Simulation summary

formula & space group & theory & result \\
\hline
tetragonal SrLa$_3$Ge$_8$ & P$\bar{4}$m2 & DFT-r2SCAN & unscreened intraband plasma energy 3.40 eV; lowest principal unscreened plasma frequency 3.22 eV; lowest volume plasmon energy E$_p$ 13.68 eV; LSPR quality factor −ε′/ε″ (λ = 633 nm) 0.34; solar absorptance of an opaque sample 41 %; daylight transmittance of a 10 nm film 29 % \\
orthorhombic Sr$_6$RhPd & Amm2 & r2SCAN+rVV10 & unscreened intraband plasma energy 2.38 eV; lowest principal unscreened plasma frequency 1.95 eV; lowest volume plasmon energy E$_p$ 5.90 eV; LSPR quality factor −ε′/ε″ (λ = 633 nm) 0.48; solar absorptance of an opaque sample 43 %; daylight transmittance of a 10 nm film 43 % \\
orthorhombic BaPdZn$_2$ & Cmcm & DFT-r2SCAN & unscreened intraband plasma energy 4.23 eV; lowest principal unscreened plasma frequency 2.89 eV; lowest volume plasmon energy E$_p$ 6.64 eV; LSPR quality factor −ε′/ε″ (λ = 633 nm) 0.67; solar absorptance of an opaque sample 38 %; daylight transmittance of a 10 nm film 39 % \\
orthorhombic Ta$_6$Nb$_5$Sb & Immm & DFT-r2SCAN & unscreened intraband plasma energy 3.12 eV; lowest principal unscreened plasma frequency 2.99 eV; lowest volume plasmon energy E$_p$ 21.06 eV; LSPR quality factor −ε′/ε″ (λ = 633 nm) 0.18; solar absorptance of an opaque sample 36 %; daylight transmittance of a 10 nm film 25 % \\
tetragonal La$_2$Cu$_3$AgSn$_4$ & P$\bar{4}$m2 & DFT-r2SCAN & unscreened intraband plasma energy 4.18 eV; lowest principal unscreened plasma frequency 3.73 eV; lowest volume plasmon energy E$_p$ 12.70 eV; LSPR quality factor −ε′/ε″ (λ = 633 nm) 0.05; solar absorptance of an opaque sample 42 %; daylight transmittance of a 10 nm film 24 % \\
tetragonal Sc$_3$HfZn$_4$ & P4/mmm & DFT-r2SCAN & unscreened intraband plasma energy 3.56 eV; lowest principal unscreened plasma frequency 2.73 eV; lowest volume plasmon energy E$_p$ 13.83 eV; solar absorptance of an opaque sample 48 %; daylight transmittance of a 10 nm film 24 %; spectral extent of optical hyperbolicity 0.00 eV \\
tetragonal Ca$_2$Cu$_4$AuGe$_3$ & P$\bar{4}$m2 & DFT-r2SCAN & unscreened intraband plasma energy 5.14 eV; lowest principal unscreened plasma frequency 3.69 eV; lowest volume plasmon energy E$_p$ 13.79 eV; LSPR quality factor −ε′/ε″ (λ = 633 nm) 0.89; solar absorptance of an opaque sample 34 %; daylight transmittance of a 10 nm film 40 % \\
Ca2In3Sn & Pmm2 & DFT-r2SCAN & unscreened intraband plasma energy 5.46 eV; lowest principal unscreened plasma frequency 5.04 eV; LSPR quality factor −ε′/ε″ (λ = 633 nm) 0.78; solar absorptance of an opaque sample 29 %; daylight transmittance of a 10 nm film 26 %; mean imaginary part of the interband dielectric function from 800 to 2500 nm 36 \\
rhombohedral Sr$_3$Pt$_7$Au$_2$ & R$\bar{3}$m & DFT-r2SCAN & unscreened intraband plasma energy 3.16 eV; lowest principal unscreened plasma frequency 2.80 eV; LSPR quality factor −ε′/ε″ (λ = 633 nm) 0.27; solar absorptance of an opaque sample 40 %; daylight transmittance of a 10 nm film 24 %; spectral extent of optical hyperbolicity 0.00 eV \\
Y2Rh4IrB4 & Fmmm & DFT-r2SCAN & unscreened intraband plasma energy 3.13 eV; lowest principal unscreened plasma frequency 2.75 eV; lowest volume plasmon energy E$_p$ 13.86 eV; solar absorptance of an opaque sample 47 %; daylight transmittance of a 10 nm film 24 %; spectral extent of optical hyperbolicity 0.00 eV \\
Ca2Pd5SnGe2 & P4/mbm & DFT-r2SCAN & unscreened intraband plasma energy 3.97 eV; lowest principal unscreened plasma frequency 3.11 eV; lowest volume plasmon energy E$_p$ 11.38 eV; LSPR quality factor −ε′/ε″ (λ = 633 nm) 0.64; solar absorptance of an opaque sample 37 %; daylight transmittance of a 10 nm film 41 % \\
tetragonal Zr$_3$Ru$_5$Si$_2$ & P4/mbm & DFT-r2SCAN & unscreened intraband plasma energy 1.71 eV; lowest principal unscreened plasma frequency 1.39 eV; lowest volume plasmon energy E$_p$ 20.61 eV; solar absorptance of an opaque sample 47 %; daylight transmittance of a 10 nm film 17 %; spectral extent of optical hyperbolicity 0.00 eV \\
monoclinic Hf$_3$IrSi$_3$ & C2/m & DFT-r2SCAN & unscreened intraband plasma energy 2.74 eV; lowest principal unscreened plasma frequency 2.57 eV; lowest volume plasmon energy E$_p$ 19.59 eV; solar absorptance of an opaque sample 48 %; daylight transmittance of a 10 nm film 25 %; spectral extent of optical hyperbolicity 0.00 eV \\
orthorhombic TiTaRh & Cmcm & DFT-r2SCAN & unscreened intraband plasma energy 4.36 eV; lowest principal unscreened plasma frequency 3.93 eV; lowest volume plasmon energy E$_p$ 13.22 eV; LSPR quality factor −ε′/ε″ (λ = 633 nm) 0.03; solar absorptance of an opaque sample 38 %; daylight transmittance of a 10 nm film 17 % \\
cubic BaNiSb & P2$_1$3 & r2SCAN+rVV10 & unscreened intraband plasma energy 1.52 eV; lowest volume plasmon energy E$_p$ 11.39 eV; LSPR quality factor −ε′/ε″ (λ = 633 nm) 0.00; solar absorptance of an opaque sample 55 %; daylight transmittance of a 10 nm film 41 %; mean imaginary part of the interband dielectric function from 800 to 2500 nm 19 \\
hexagonal ZnC & P6$_3$/mmc & r2SCAN+rVV10 & unscreened intraband plasma energy 6.06 eV; lowest principal unscreened plasma frequency 1.16 eV; lowest volume plasmon energy E$_p$ 2.19 eV; onset of interband transitions 0.38 eV; transparency bandwidth above the plasmon resonance 0.00 eV; LSPR quality factor −ε′/ε″ (λ = 633 nm) 0.26 \\